Simulation summary

Y2Pd3 intermetallic (Immm)
functional: r²SCAN
energy above the hull (EAH): 49 meV per atom
cohesive energy: 4.99 eV/atom
DOS at the Fermi level: 0.53 per eV per atom
bare linear specific-heat coefficient γb: 6.25 mJ/(mol K²)
crystal density: 8.01 g cm⁻³

La2Pt intermetallic (Cmc21)
functional: r²SCAN
energy above the hull (EAH): 37 meV per atom
cohesive energy: 5.39 eV/atom
DOS at the Fermi level: 1.11 per eV per atom
bare linear specific-heat coefficient γb: 7.83 mJ/(mol K²)
crystal density: 8.68 g cm⁻³
heat of formation with spin-orbit effects included: -0.862 eV/atom

CaPt4Ge12 (Im-3)
functional: r²SCAN
energy above the hull (EAH): 45 meV per atom
cohesive energy: 4.52 eV/atom
DOS at the Fermi level: 0.47 per eV per atom
bare linear specific-heat coefficient γb: 18.9 mJ/(mol K²)
crystal density: 8.66 g cm⁻³
heat of formation with spin-orbit effects included: -0.320 eV/atom

copper chromium ruthenium oxide CuCrRuO6 (P-31c)
functional: r²SCAN
energy above the hull (EAH): 133 meV per atom
cohesive energy: 4.64 eV/atom
DOS at the Fermi level: 0.26 per eV per atom
bare linear specific-heat coefficient γb: 5.40 mJ/(mol K²)
crystal density: 5.80 g cm⁻³

zirconium gold oxide Zr2AuO (Cmcm)
functional: r²SCAN
energy above the hull (EAH): 115 meV per atom
cohesive energy: 6.05 eV/atom
DOS at the Fermi level: 0.53 per eV per atom
bare linear specific-heat coefficient γb: 4.96 mJ/(mol K²)
crystal density: 10.27 g cm⁻³
heat of formation with spin-orbit effects included: -1.660 eV/atom

barium cerium protactinium phosphide Ba3Ce2PaP6 (C2/m)
functional: r²SCAN+rVV10
energy above the hull (EAH): 0.0 meV per atom
cohesive energy: 5.10 eV/atom
DOS at the Fermi level: 0.89 per eV per atom
bare linear specific-heat coefficient γb: 25.2 mJ/(mol K²)
crystal density: 5.34 g cm⁻³
heat of formation with spin-orbit effects included: -1.478 eV/atom

Mg8In intermetallic (I4/mmm)
functional: r²SCAN
energy above the hull (EAH): 10 meV per atom
cohesive energy: 1.83 eV/atom
DOS at the Fermi level: 0.36 per eV per atom
bare linear specific-heat coefficient γb: 7.65 mJ/(mol K²)
crystal density: 2.54 g cm⁻³

magnesium manganese tin sulfide MgMnSnS4 (Imma)
functional: r²SCAN
energy above the hull (EAH): 37 meV per atom
cohesive energy: 3.83 eV/atom
DOS at the Fermi level: 0.10 per eV per atom
bare linear specific-heat coefficient γb: 1.68 mJ/(mol K²)
crystal density: 3.60 g cm⁻³
heat of formation with spin-orbit effects included: -0.971 eV/atom

Au2Zn3Al intermetallic (Cmcm)
functional: r²SCAN
energy above the hull (EAH): 108 meV per atom
cohesive energy: 2.64 eV/atom
DOS at the Fermi level: 0.22 per eV per atom
bare linear specific-heat coefficient γb: 3.06 mJ/(mol K²)
crystal density: 9.59 g cm⁻³
heat of formation with spin-orbit effects included: -0.188 eV/atom

Ni2Rh7Ir2 (P-1)
functional: r²SCAN
energy above the hull (EAH): 32 meV per atom
cohesive energy: 5.59 eV/atom
DOS at the Fermi level: 1.23 per eV per atom
bare linear specific-heat coefficient γb: 31.8 mJ/(mol K²)
crystal density: 13.84 g cm⁻³
heat of formation with spin-orbit effects included: 0.009 eV/atom

CGeMn3 (Cmcm)
functional: r²SCAN
energy above the hull (EAH): 0.0 meV per atom
cohesive energy: 4.39 eV/atom
DOS at the Fermi level: 0.37 per eV per atom
bare linear specific-heat coefficient γb: 4.40 mJ/(mol K²)
crystal density: 7.01 g cm⁻³

HfTi2Mo intermetallic (Immm)
functional: r²SCAN
energy above the hull (EAH): 19 meV per atom
cohesive energy: 5.39 eV/atom
DOS at the Fermi level: 1.00 per eV per atom
bare linear specific-heat coefficient γb: 9.44 mJ/(mol K²)
crystal density: 8.57 g cm⁻³
heat of formation with spin-orbit effects included: -0.056 eV/atom

barium silver zinc antimonide BaAgZnSb2 (I-4m2)
functional: r²SCAN+rVV10
energy above the hull (EAH): 86 meV per atom
cohesive energy: 3.07 eV/atom
DOS at the Fermi level: 0.34 per eV per atom
bare linear specific-heat coefficient γb: 4.05 mJ/(mol K²)
crystal density: 6.80 g cm⁻³
heat of formation with spin-orbit effects included: -0.543 eV/atom

Ti2ZnAl3 intermetallic (Cmmm)
functional: r²SCAN
energy above the hull (EAH): 0.0 meV per atom
cohesive energy: 4.04 eV/atom
DOS at the Fermi level: 0.46 per eV per atom
bare linear specific-heat coefficient γb: 6.54 mJ/(mol K²)
crystal density: 4.33 g cm⁻³

iridium antimonide IrSb2 (Pnnm)
functional: r²SCAN
energy above the hull (EAH): 43 meV per atom
cohesive energy: 4.46 eV/atom
DOS at the Fermi level: 0.31 per eV per atom
bare linear specific-heat coefficient γb: 2.19 mJ/(mol K²)
crystal density: 10.64 g cm⁻³
heat of formation with spin-orbit effects included: -0.380 eV/atom
experiment: IrSb2 (P21/c): density = 10.98 g/cm³ (300 K)

W2NiIr (Pmm2)
functional: r²SCAN
energy above the hull (EAH): 80 meV per atom
cohesive energy: 7.03 eV/atom
DOS at the Fermi level: 0.61 per eV per atom
bare linear specific-heat coefficient γb: 5.80 mJ/(mol K²)
crystal density: 18.23 g cm⁻³
heat of formation with spin-orbit effects included: -0.095 eV/atom